compound, space group, functional, remark, configurational energy (Fmm2 ordering taken as zero) [meV per atom]
Li2CdSiS2Se2, Pm, hybrid DFT (HSE06), doubtful: it includes the strain energy of another functional's geometry, 1.295